Computed values

Task: estimate the the Bethe-Salpeter equation (on r2SCAN's bands) result for Ruddlesden-Popper Ba2ZrO4 in I4/mmm.
Answer: binding energy of the lowest singlet exciton by the Bethe-Salpeter equation 0.472 eV, height of the first bright exciton above the lowest singlet 240 meV, separation of the lowest singlet from the first that isn't dark 93 meV, total oscillator strength of the first bright exciton 0.91 per nm³, best-polarised oscillator strength of the first bright exciton 1.4 per nm³ and height of the lowest singlet exciton above the lowest triplet 6.7 meV